Computed values

r2SCAN predicts that ScMgRhPt (space group P4_2/mmc, tetragonal) has a theoretical density of 9.50 g/cm^3, an energy relative to the most stable decomposition products of -11 meV per atom, a cohesion energy of 5.23 eV/atom and a DOS at E_F of 0.32 per eV per atom.

r2SCAN gives a sheet of BiSbSe3 (space group R3m, rhombohedral) (1 ML) (remark: doubtful: it includes the strain energy of another functional's geometry) a cleavage energy E_cl of 0.0 J/m^2.

PET-OMat-S+D3(BJ) (machine-learned potential) gives ordered AlP0.5As0.5 (space group P3m1, trigonal) an average κ_L at 300 K of 47.56 W/mK, a basal-plane (⊥ c) lattice thermal conductivity at T = 300 K of 52.66 W/mK, a lattice thermal conductivity in the c direction at 300 K of 37.38 W/mK and a lattice thermal conductivity (κ_xx + κ_yy + κ_zz)/3 at 300 K with one isotope per element of 47.56 W/mK.

PET-OMat-S (machine-learned potential) predicts that CoAg4 (space group P-1, triclinic) has a volume per atom of 17 Å^3/atom.

r2SCAN predicts that ScNbO4 (space group P-42_1m, tetragonal) has a volume per atom of 12 Å^3/atom.

r2SCAN+U predicts that a neutral O vacancy in SrNiTeO6 (space group P312) has a net magnetic moment of the vacancy supercell relative to the pristine supercell of 2 μ_B.

PBEsol predicts that Ca2Mg2Cd (space group I4/mmm) has a volume per atom of 27 Å^3/atom.

PET-OMat-S (machine-learned potential) predicts that Ti (space group P6/mmm, hexagonal) ((0001) plane strained biaxially by -1.5%, remaining dimensions unchanged) (remark: without LO-TO splitting) has a highest Γ-point phonon frequency of 214 cm-1.

Experimentally, Cs2GeF6 (Fm-3m) has a density of 4.1 g/cm³ (298 K). r2SCAN gives Cs2GeF6 (space group Fm-3m) a theoretical density of 4.15 g/cm^3 and a cohesion energy of 4.19 eV/atom.

r2SCAN gives K3Ag2O4 (space group C2/m, monoclinic) a site magnetic moment (max.) of 0.35 μ_B, a spontaneous magnetization of 0.00 T and an E(lowest non-FM order) − E(FM) of -23 meV per magnetic atom.

HSE06 predicts that Hg7Mn3F20 (space group R-3m, rhombohedral) has a HSE06 band gap of 0.52 eV.

CHGNet 0.3.0 (machine-learned potential) predicts that hcp Zr ((0001) plane strained biaxially by +2%, remaining dimensions unchanged) has a ΔE vs. the undeformed cell of 11.03 meV per atom and an average in-plane stress (σ_xx + σ_yy)/2 (tensile > 0) of 3.399 GPa.